{"compound": "TlInSiS₄", "space_group": "Pnma", "method": "r2SCAN+rVV10", "remark": "elastically unstable", "elastic constant (C11) [GPa]": 60.8, "elastic constant (C12) [GPa]": 6.1, "elastic constant (C13) [GPa]": 11.6, "elastic constant (C22) [GPa]": 43.2, "elastic constant (C23) [GPa]": 9.7, "elastic constant (C33) [GPa]": 26.9}
{"compound": "C₁₂H₁₆O₂", "space_group": "P-1", "method": "r2SCAN+rVV10", "elastic constant (C24) [GPa]": -0.6, "elastic constant (C25) [GPa]": 0.3, "elastic constant (C26) [GPa]": -3.4, "elastic constant (C34) [GPa]": 2.1, "elastic constant (C35) [GPa]": 1.2, "elastic constant (C36) [GPa]": 1.9}
{"compound": "La₂CuFeO₆", "space_group": "P2₁/c", "method": "r2SCAN+U", "elastic constant (C46) [GPa]": 0.3}
{"compound": "Ag₃CuRh₂O₆", "space_group": "C2/m", "method": "DFT-r2SCAN", "elastic constant (C11) [GPa]": 219, "elastic constant (C12) [GPa]": 94.0, "elastic constant (C13) [GPa]": 118, "elastic constant (C22) [GPa]": 220, "elastic constant (C23) [GPa]": 118, "elastic constant (C33) [GPa]": 357}
{"compound": "PtAg2Au", "space_group": "R-3m", "method": "DFT-r2SCAN", "elastic constant (C11) [GPa]": 242, "elastic constant (C12) [GPa]": 125, "elastic constant (C13) [GPa]": 108, "elastic constant (C33) [GPa]": 221, "elastic constant (C44) [GPa]": 28.1, "elastic constant (C14) [GPa]": 13.3}
{"compound": "TiTaCu₂Ge₄", "space_group": "P4mm", "method": "DFT-r2SCAN", "elastic constant (C11) [GPa]": 248, "elastic constant (C12) [GPa]": 104, "elastic constant (C13) [GPa]": 96.2, "elastic constant (C33) [GPa]": 211, "elastic constant (C44) [GPa]": 100, "elastic constant (C66) [GPa]": 116}
{"compound": "CeHf₇O₁₆", "space_group": "P-1", "method": "DFT-r2SCAN", "elastic constant (C11) [GPa]": 353, "elastic constant (C12) [GPa]": 168, "elastic constant (C13) [GPa]": 154, "elastic constant (C22) [GPa]": 351, "elastic constant (C23) [GPa]": 167, "elastic constant (C33) [GPa]": 255}
{"compound": "Sr₂ZrF₈", "space_group": "C2/m", "method": "DFT-r2SCAN", "elastic constant (C44) [GPa]": 37.4, "elastic constant (C55) [GPa]": 37.4, "elastic constant (C66) [GPa]": 59.9, "elastic constant (C15) [GPa]": -27.2, "elastic constant (C25) [GPa]": 8.5, "elastic constant (C35) [GPa]": 3.9}
{"compound": "Sc₂ZnB₂", "space_group": "Cmmm", "method": "DFT-r2SCAN", "elastic constant (C11) [GPa]": 339, "elastic constant (C12) [GPa]": 54.2, "elastic constant (C13) [GPa]": 49.3, "elastic constant (C22) [GPa]": 144, "elastic constant (C23) [GPa]": 100, "elastic constant (C33) [GPa]": 219}
{"compound": "BaCuCoF₆", "space_group": "C2", "method": "r2SCAN+U and HSE06", "elastic constant (C46) [GPa]": -10.4}
{"compound": "KEuP4O12", "space_group": "P21", "method": "DFT-r2SCAN", "elastic constant (C46) [GPa]": -3.5}
{"compound": "La₄PTeS₂", "space_group": "P2/m", "method": "r2SCAN+rVV10", "elastic constant (C11) [GPa]": 128, "elastic constant (C12) [GPa]": 40.2, "elastic constant (C13) [GPa]": 58.4, "elastic constant (C22) [GPa]": 131, "elastic constant (C23) [GPa]": 58.6, "elastic constant (C33) [GPa]": 110}
{"compound": "LaYPd₄Al₂", "space_group": "P-6m2", "method": "DFT-r2SCAN", "elastic constant (C11) [GPa]": 169, "elastic constant (C12) [GPa]": 87.2, "elastic constant (C13) [GPa]": 67.5, "elastic constant (C33) [GPa]": 130, "elastic constant (C44) [GPa]": 29.2}
{"compound": "La₃Ni₃Cu", "space_group": "Cmcm", "method": "DFT-r2SCAN", "elastic constant (C44) [GPa]": 20.5, "elastic constant (C55) [GPa]": 8.2, "elastic constant (C66) [GPa]": 15.2}
{"compound": "Ca₅Zn₄", "space_group": "C2/m", "method": "DFT-r2SCAN", "elastic constant (C44) [GPa]": 23.2, "elastic constant (C55) [GPa]": 15.6, "elastic constant (C66) [GPa]": 24.1, "elastic constant (C15) [GPa]": -2.0, "elastic constant (C25) [GPa]": -0.1, "elastic constant (C35) [GPa]": -6.1}
{"compound": "Ti₄NbMn", "space_group": "C2/m", "method": "DFT-r2SCAN", "elastic constant (C46) [GPa]": -12.0}
{"compound": "Fe₂MoO₄", "space_group": "C2/m", "method": "r2SCAN+U", "elastic constant (C44) [GPa]": 57.0, "elastic constant (C55) [GPa]": 54.8, "elastic constant (C66) [GPa]": 56.1, "elastic constant (C15) [GPa]": 4.8, "elastic constant (C25) [GPa]": 0.3, "elastic constant (C35) [GPa]": 3.8}
{"compound": "Sr₂PdF₆", "space_group": "Cmce", "method": "DFT-r2SCAN", "elastic constant (C44) [GPa]": 32.9, "elastic constant (C55) [GPa]": 27.2, "elastic constant (C66) [GPa]": 27.4}
{"compound": "In2Ga3As3S3", "space_group": "Pmm2", "method": "r2SCAN+rVV10", "elastic constant (C11) [GPa]": 109, "elastic constant (C12) [GPa]": 12.2, "elastic constant (C13) [GPa]": 33.2, "elastic constant (C22) [GPa]": 86.3, "elastic constant (C23) [GPa]": 30.0, "elastic constant (C33) [GPa]": 67.5}
{"compound": "FeRh₂Ir", "space_group": "I4/mmm", "method": "DFT-r2SCAN", "elastic constant (C11) [GPa]": 378, "elastic constant (C12) [GPa]": 226, "elastic constant (C13) [GPa]": 191, "elastic constant (C33) [GPa]": 436, "elastic constant (C44) [GPa]": 182, "elastic constant (C66) [GPa]": 188}
{"compound": "CaCuSbTe₃", "space_group": "P2₁/m", "method": "r2SCAN+rVV10", "elastic constant (C46) [GPa]": 2.1}
{"compound": "C₂₆H₃₂N₂NiO₂S₄", "space_group": "P-1", "method": "r2SCAN+rVV10", "elastic constant (C45) [GPa]": -2.8, "elastic constant (C46) [GPa]": -4.8, "elastic constant (C56) [GPa]": 3.0}
{"compound": "La₄PdPTe₂", "space_group": "P2/m", "method": "r2SCAN+rVV10", "elastic constant (C44) [GPa]": 37.9, "elastic constant (C55) [GPa]": 29.1, "elastic constant (C66) [GPa]": 23.9, "elastic constant (C15) [GPa]": -0.1, "elastic constant (C25) [GPa]": 4.9, "elastic constant (C35) [GPa]": 1.1}
{"compound": "CeMnBr₆", "space_group": "P-31m", "method": "r2SCAN+U+rVV10", "elastic constant (C11) [GPa]": 20.7, "elastic constant (C12) [GPa]": 5.5, "elastic constant (C13) [GPa]": 3.9, "elastic constant (C33) [GPa]": 58.7, "elastic constant (C44) [GPa]": 1.7, "elastic constant (C15) [GPa]": 0.3}
{"compound": "CoGa₂GeO₆", "space_group": "C2/c", "method": "r2SCAN+U", "elastic constant (C46) [GPa]": 16.0}
{"compound": "CuMn₅(PO₄)₄", "space_group": "P2₁", "method": "r2SCAN+U", "elastic constant (C44) [GPa]": 46.7, "elastic constant (C55) [GPa]": 45.5, "elastic constant (C66) [GPa]": 31.5, "elastic constant (C15) [GPa]": -4.7, "elastic constant (C25) [GPa]": 2.7, "elastic constant (C35) [GPa]": -3.5}
{"compound": "Y5Te5S2", "space_group": "C2/m", "method": "r2SCAN+rVV10", "elastic constant (C46) [GPa]": -4.3}
{"compound": "BaTaO₂N", "space_group": "P4mm", "method": "DFT-r2SCAN", "elastic constant (C11) [GPa]": 345, "elastic constant (C12) [GPa]": 115, "elastic constant (C13) [GPa]": 92.0, "elastic constant (C33) [GPa]": 104, "elastic constant (C44) [GPa]": 103, "elastic constant (C66) [GPa]": 119}
{"compound": "ZrCo2Zn20", "space_group": "Fd-3m", "method": "DFT-r2SCAN", "elastic constant (C11) [GPa]": 194, "elastic constant (C12) [GPa]": 76.3, "elastic constant (C44) [GPa]": 73.1}
{"compound": "monoclinic V6C5", "space_group": "C2/m", "method": "DFT-r2SCAN", "elastic constant (C46) [GPa]": 18.3}
{"compound": "Ca₅Al₂Si₃O₁₄", "space_group": "C2/c", "method": "DFT-r2SCAN", "elastic constant (C44) [GPa]": 86.3, "elastic constant (C55) [GPa]": 85.6, "elastic constant (C66) [GPa]": 107, "elastic constant (C15) [GPa]": 16.9, "elastic constant (C25) [GPa]": -19.8, "elastic constant (C35) [GPa]": 1.1}
{"compound": "La₆As₅F", "space_group": "C2/m", "method": "r2SCAN+rVV10", "elastic constant (C46) [GPa]": 14.3}